Calculated properties

| crystal | space group | functional | result |
|---|---|---|---|
| Hf2ZrFe4As4 | Pm, monoclinic | r²SCAN | energy above the convex hull 86 meV/atom; crystal binding energy relative to isolated atoms 5.01 eV/atom; N(E_F) 0.27 per eV per atom; bare linear specific-heat coefficient γ_b 7.0 mJ/(mol K²); mass density 8.82 g cm⁻³; E_form (SOC) -0.601 eV/atom |
| Zr4NiCuP2 | Pm | r²SCAN | energy above the convex hull 4 meV/atom; crystal binding energy relative to isolated atoms 5.77 eV/atom; N(E_F) 0.65 per eV per atom; bare linear specific-heat coefficient γ_b 12.32 mJ/(mol K²); mass density 6.74 g cm⁻³ |